Simulation summary

NaLiCa2AsP in Pm
functional: HSE06 hybrid DFT
average distance from As to its 8 nearest neighbors: 2.920 Å